Computed values

compound, symmetry, case, method, remark, result
monoclinic HfO2, -, Ba–Mg complex (Ba_Hf–Mg_Hf), HSE06, the host may rearrange around Ba_Hf–Mg_Hf(0), metastable (−1/0) acceptor level above the valence band 1.43 eV; metastable (−1/0) acceptor level below the conduction band 4.26 eV
hafnon (HfSiO4), -, B–N complex (B_Si–N_O), r²SCAN, -, metastable (+2/+3) triple donor level above the valence band 1.34 eV; metastable (−1/0) acceptor level above the valence band 1.65 eV
bixbyite In2O3, Ia-3, C–vacancy complex (C_O–v_O), PBE0, C_O–v_O(+8) may not be converged; the host may rearrange around C_O–v_O(+8), metastable (+7/+8) transition level above the valence band 1.20 eV
monoclinic ZrO2, P21/c, Cl on O's site next to Sc on Zr's site, r²SCAN, -, metastable (+2/+3) triple donor level above the valence band -0.42 eV; metastable (+1/+2) double donor level above the valence band 0.21 eV; metastable (0/+1) donor level above the valence band 0.09 eV